Simulation summary

| crystal | symmetry | functional | unit cell volume [Å³] | number of formula units Z |
|---|---|---|---|---|
| ScInAl2N4 | P3m1 | DFT-LDA | 197.5 | 2 |